Computed values

[BEEF-vdW] AuI (P42/ncm) (remark: it relaxed far from the starting structure): formation energy = -0.12 eV/atom; vs observed: formation enthalpy = 0.2 kcal/mol, or 0.0043 eV/atom (298 K)
[DFT-r2SCAN] Ca2Os3B5 (C2): formation energy = -0.44 eV/atom